DFT results

* Sc3In3AlGaN8 [P2/m]: r2SCAN meta-GGA unit cell volume (16 atoms) 180.0 Å³
* ordered In$_{0.75}$Ga$_{0.25}$P$_{0.75}$Sb$_{0.25}$ [#25]: GGA-PBEsol unit cell volume 207.3 Å³, number of atoms in the cell 8